We ran r²SCAN+rVV10 on C2H4ONF in P-1 and found that its N quadrupolar coupling constant C_Q (absolute value) is 2.79 MHz, its highest ν_NQR(N) is 2.33 MHz, its F-site V_zz is 28.7 ×10²¹ V/m² and its F quadrupolar asymmetry parameter η_Q is 0.02. When TaFeCoPt in Pmmm is calculated with r2SCAN, the Ta quadrupolar coupling constant C_Q (absolute value) is 267 MHz, the highest ν_NQR(Ta) is 53.4 MHz, the Fe-site V_zz is 3.62 ×10²¹ V/m² and the Fe quadrupolar asymmetry parameter η_Q is 0.28.